Calculated properties

MoIr2Si2 (space group P-3m1, trigonal) by r2SCAN+rVV10 => cell volume (5 atoms) 73.46 Å³, volume per atom 14.69 Å³
wurtzite MgTe by HSE12s => cell volume (4 atoms) 134.0 Å³
Li2TlI2Cl (space group I-42m) by PBEsol => cell volume (Z = 4) 709.7 Å³
Hf2CoP (space group Amm2) by PBEsol => cell volume (8 atoms) 125.1 Å³
Li3Mg2MoO6 (space group C2/m, monoclinic) by r2SCAN+U => cell volume 222.2 Å³, number of atoms in the cell 24
Cu2Te3 (space group C2/m, monoclinic) by r2SCAN+rVV10 => cell volume (Z = 4) 458.6 Å³
GaP (space group P42/mnm, tetragonal) by PBEsol => cell volume (Z = 4) 169.8 Å³
La2Ru6SiGe3 (space group P-6m2) by PET-MAD-S 1.6 (machine-learned potential) => cell volume 208.1 Å³, number of atoms in the cell 12